Calculations on C₁₈H₁₂Br₂O₂ (P2₁) with r2SCAN+rVV10 yield a ΔE(VB1–VB2) of 0.00 eV.
Calculations on Cs₄Ga₅Al (C2) with r2SCAN yield a ΔE(VB1–VB2) of 0.48 eV.
Calculations on CsAlP₂TeS₆ (C2) with r2SCAN+rVV10 yield a ΔE(VB1–VB2) of 0.20 eV.
With r2SCAN, we obtain for Cd₂GeSiP₄ (I4̄) a ΔE(VB1–VB2) of 0.17 eV.
Calculations on YCuSnSe₂S (Cmcm) with r2SCAN yield a ΔE(VB1–VB2) of 0.07 eV.
With r2SCAN+rVV10, we obtain for C₁₅H₁₂N₄O₄ (P1̄) a ΔE(VB1–VB2) of 0.02 eV.
Calculations on La₃ScTe₆ (Pnnm) with r2SCAN+rVV10 yield a ΔE(VB1–VB2) of 0.12 eV.
Calculations on Na₃ErCl₆ (P2₁/c) with r2SCAN+rVV10 yield a ΔE(VB1–VB2) of 0.00 eV.
With r2SCAN, we obtain for Rb₃K(CO₃)₂ (P3̄m1) a ΔE(VB1–VB2) of 0.03 eV.
Calculations on K₂TeO₂F₄ (I4/m) with r2SCAN yield a ΔE(VB1–VB2) of 0.00 eV.
Calculations on BaSe₂O₅ (P2₁/c) with r2SCAN yield a ΔE(VB1–VB2) of 0.00 eV.
With r2SCAN+rVV10, we obtain for Na₂RaP₂ (I4/mmm) a ΔE(VB1–VB2) of 0.57 eV.
With r2SCAN+rVV10, we obtain for FrTl₃Br₄ (Cmmm) a ΔE(VB1–VB2) of 0.33 eV.
Calculations on Li₂ZnS₂ (P3m1) with r2SCAN yield a ΔE(VB1–VB2) of 0.04 eV.
Calculations on CH₈N₃O₃P (P2₁) with r2SCAN+rVV10 yield a ΔE(VB1–VB2) of 0.00 eV.
With r2SCAN+rVV10, we obtain for C₂₄H₃₆N₂O₆S₂ (P1̄) a ΔE(VB1–VB2) of 0.98 eV.
Calculations on CaAlGeF (P4/nmm) with r2SCAN yield a ΔE(VB1–VB2) of 0.00 eV.
With r2SCAN+rVV10, we obtain for Hf(HPO3)2 (P-3) a ΔE(VB1–VB2) of 0.14 eV.
Calculations on Cs₄RbCuO₂Se (P4/mmm) with r2SCAN+rVV10 yield a ΔE(VB1–VB2) of 0.00 eV.
With r2SCAN+rVV10, we obtain for AsClF₂ (Ama2) a ΔE(VB1–VB2) of 0.00 eV.
Calculations on Li₂PaF₇ (C2/c) with r2SCAN yield a ΔE(VB1–VB2) of 0.00 eV.
With r2SCAN, we obtain for WMoO₆ (R3m) a ΔE(VB1–VB2) of 0.03 eV.
Calculations on PbPtF6 (R-3m) with r2SCAN yield a ΔE(VB1–VB2) of 0.10 eV.
With r2SCAN, we obtain for Ba3SrTa2O9 (P63/m) a ΔE(VB1–VB2) of 0.00 eV.